First-principles data

V_Na⁰ (site 1 of 2) in Na₃GaI₄ in I4/mmm (32 atoms/cell) was studied in BEEF-vdW (remark: doubtful: the moment doesn't fit the electron count, so bands are partly filled on this k-mesh), where its computed maximum bandgap in the neighbourhood of the Fermi energy equals 2.138 eV and its computed E_gap (HOMO-LUMO) equals 0.000 eV. Within r²SCAN, LuPtSn in P6̄2m is found to have a spectral reflectance R(λ) at 450 nm of 42 %, a spectral reflectance R(λ) at 550 nm of 49 %, a spectral reflectance R(λ) at 633 nm of 54 % and a spectral reflectance R(λ) at 650 nm of 54 %. Within r²SCAN, Zr3Zn2Ga in Cmmm is found to have a K0 of 111 GPa. C15 TiFe₂ was studied in r²SCAN (remark: metallic, and in good metals electrons carry most of the heat), where its ratio of bulk modulus to shear modulus equals 1.61, its longitudinal acoustic velocity equals 6.32 km s⁻¹, its transverse acoustic velocity equals 3.69 km s⁻¹, its mean sound speed equals 4.09 km s⁻¹, its θD equals 515 K and its amorphous limit of the lattice thermal conductivity equals 1.4 W m⁻¹ K⁻¹. DyInCu3Au in R3m was studied in r²SCAN, where its spin polarisation of the electronic states near the Fermi level equals -86.31 % and its highest spin magnetic moment among all atomic sites equals 4.751 Bohr magnetons. Within r2SCAN + spin-orbit coupling, conduction electrons in Sr₃Ge₂B₆O₁₆ in P1̄ is found to have a (PF/τ)_max (300 K) of 3.2 ×10¹⁰ W/(m K² s), a (PF/τ)_max (600 K) of 8.4 ×10¹⁰ W/(m K² s) and a (PF/τ)_max (900 K) of 14 ×10¹⁰ W/(m K² s). Within r2SCAN0, scheelite hafnium germanate is found to have a magnetic moment of 0.00 μ_B/atom. L12 PtNi₃ in Pm3̄m was studied in HSE06 (remark: without LO-TO splitting), where its highest optical phonon frequency at Γ equals 237 cm^-1. Rh3TlSnS2 in R-3m was studied in r²SCAN, where its E_above_hull equals 0.0 meV atom⁻¹, its E_coh equals 4.45 eV per atom, its volumetric mass density equals 9.07 g/cc and its heat of formation with spin-orbit effects included equals -0.510 eV per atom. RhPt₉Al₂ in P4/mmm was studied in r²SCAN, where its atomic volume equals 14.8 Å^3/atom. The 119Sn Mössbauer spectrum of La₂SnO₂S₃ in Pnma was studied in r²SCAN, where its δ(Sn) relative to CaSnO₃ or SnO₂ equals 1.39 mm/s, its Sn Mössbauer ΔEQ equals 1.47 mm/s, its principal EFG component Vzz at the Sn site equals -17.2 ×10²¹ V/m² and its ηQ(Sn) equals 0.40. glassy germanium-silicon-tellurium (26 at.% Ge, 34 at.% Si and 40 at.% Te) was studied in r2SCAN+rVV10 (remark: a learned potential made the glass; this method failed its lab check; its conductivities tend to be low), where its Allen-Feldman thermal conductivity at 600 K equals 0.165 W m⁻¹ K⁻¹. Within r2SCAN+rVV10, glassy germanium-arsenic-selenium (30 at.% Ge, 5 at.% As and 65 at.% Se) (remark: a learned potential made the glass) is found to have an optical relative permittivity ε_opt of 6.59 and an ε(0) of 9.17. Within r2SCAN+rVV10, Rb₂U₃Po₆ in C2/m is found to have a magnetic moment of 0.73 μ_B/atom. RuAs₄ in C2/c (wavelength: 980, thickness: 1000, diameter: 20, bias: 1, gap: HSE06, bands: hse06, shift: -0.28) was studied in a photodiode's simulation (drift-diffusion from r2SCAN+rVV10 and HSE06, with an input set by hand) (remark: with an input set by hand), where its photodiode f_3dB equals 19.86 GHz, its QE (λ = 980 nm) equals 72 %, its bandwidth × quantum efficiency equals 14.28 GHz and its saturation current density J_sat equals 2174.7 A/cm². Within r2SCAN+rVV10 shifted to the HSE06 gap, CsVH2Br8 in P-1 is found to have a static refractive index n(0) of 2.49, an ε∞ of 6.21, an index of refraction at 589 nm of 2.46, a static electronic birefringence of 0.242, a Δn at 589 nm of 0.536 and a photon energy at which the direct absorption coefficient reaches 1 μm⁻¹ of 1.37 eV. rock-salt ScN in Fm-3m was studied in r²SCAN, where its Hill shear modulus equals 168.4 GPa, its Young's modulus (Voigt–Reuss–Hill average) equals 400.0 GPa, its elastic tensor component C11 equals 419.3 GPa, its elastic tensor component C12 equals 110.4 GPa, its elastic tensor component C44 equals 178.5 GPa and its Poisson's ratio (Voigt–Reuss–Hill average) equals 0.188. Within r2SCAN+D3(BJ), Mg2OS in Pmmn (+1.6% biaxial strain in the (001) plane) is found to have a computed direct band gap of 3.963 eV. Within r²SCAN, perovskite cadmium hafnate is found to have a me*[001] of 0.32 m0, an electron effective mass along b of 0.34 m0 and an a-axis electron effective mass of 0.39 m0. Pa₄TiMo in P6/mmm was studied in PBEsol, where its magnetic moment equals 0.00 μ_B/atom. Within r²SCAN, ZnGa₂STe₂Se in P1 (biaxial ε∥ = -1.6%, (100) plane) is found to have an elastic strain energy of 3.361 meV atom⁻¹ and an average in-plane normal stress (+ tensile, − compressive) of -1.278 GPa. N_O in Zn(NH₃)CO₃ in Pna2₁ (crystallographic site 4a located at 0.01, 0.11, 0.72) was studied in r2SCAN+rVV10 with HSE06 band edges, where its unpaired-spin count for q = 0 equals 1 and its unpaired-spin count for q = -1 equals 0.00. Within SevenNet-l3i5 (machine-learned potential), Y₂PtZn in P4/mmm (same cell size and shape as Y₂NiZn) is found to have a Hill shear modulus of 25.14 GPa, a Young's modulus (Voigt–Reuss–Hill average) of 69.65 GPa, an elastic tensor component C11 of 131.4 GPa, an elastic tensor component C12 of 87.83 GPa, an elastic tensor component C13 of 87.83 GPa and an elastic tensor component C33 of 120.6 GPa. Within r²SCAN, Pt3CoGe4 in Pm is found to have an elastic Debye temperature θD of 318.6 K. Within HSE06, MgMnSe₂ in R3m is found to have a computed minimum direct energy gap of 3.19 eV. LiVO(AsO₄) (lithium vanadyl arsenate) in Pnma was studied in r2SCAN+U, where its enthalpy of formation equals -2.08 eV per atom. a LaRu₂/O-terminated diamond (001) stack was studied in r2SCAN with HSE06 band edges (remark: this method failed its lab check), where its n-type SBH equals 4.32 eV and its p-type SBH equals 0.98 eV. Within PBEsol on HSE06 bands + spin-orbit coupling, GaAl₂N₃ in P3̄m1 is found to have an electron mobility (directional average, 300 K) of 521.8 cm²/Vs, a basal-plane electron mobility at 300 K of 505.8 cm²/Vs, an electron mobility μe in the c direction at 300 K of 553.9 cm²/Vs, an isotropically averaged hole mobility (T = 300 K) of 32.69 cm²/Vs, a hole mobility perpendicular to the c axis at 300 K of 33.32 cm²/Vs and a hole mobility parallel to c at T = 300 K of 31.43 cm²/Vs. Within r²SCAN, LaNiPdAs₂ in P4/nmm is found to have a palladium 4d band centre (filled states only, Fermi level at zero) of -3.22 eV, an arsenic 4s occupation number per atom of 1.6, an arsenic 4s band centre (filled states only, Fermi level at zero) of -11.58 eV, an arsenic 4p occupation number per atom of 3.6 and an arsenic 4p band centre (filled states only, Fermi level at zero) of -3.90 eV. a film of Pm3̄m YPt₃ (110) on Pnma CaSnO₃ (001), lattice match 2 was studied in r2SCAN+rVV10, where its shortest nearest-neighbour distance across the interface equals 2.21 Å and its dipole potential step across the interface equals 0.00122 eV. Within r2SCAN with HSE06 band edges, Ga on Zn's site in AgZn3GaS5 in P1 (site 1a at 0.5 0.34 1.0, in the growth that favours it most) (remark: further charges may be stable) is found to have a defect formation energy with EF halfway between the VBM and CBM of 0.14 eV. Within r2SCAN with HSE06 band edges, Ni_Nb in fergusonite lutetium niobate (remark: further charges may be stable) is found to have an E_CBM - E(3+/2+) of 5.14 eV, an E(2+/0) - E_VBM of 1.32 eV, an E_CBM - E(2+/0) of 3.91 eV, an E(0/-) - E_VBM of 1.40 eV and an E_CBM - E(0/-) of 3.83 eV.